Computed values

* a-Ge8P7Se54S31 (at.%): r2SCAN+rVV10 (remark: a learned potential made the glass; its conductivities tend to be high) 300 K min. thermal conductivity (Cahill-Pohl) 0.25 W/(m K), high-temperature minimum thermal conductivity (Cahill model) 0.25 W/(m K), longitudinal sound speed cL 2.13 km s⁻¹, shear-wave velocity VS 1.11 km s⁻¹
* Ta3GeC2 (P6_3/mmc): DFT (r2SCAN) electron occupation of the 5d subshell per tantalum atom 3.9, centroid of the occupied Ta 5d PDOS (EF = 0) -4.34 eV, electron occupation of the 4s subshell per germanium atom 1.4, centroid of the occupied Ge 4s PDOS (EF = 0) -9.53 eV, electron occupation of the 4p subshell per germanium atom 2.8, centroid of the occupied Ge 4p PDOS (EF = 0) -4.15 eV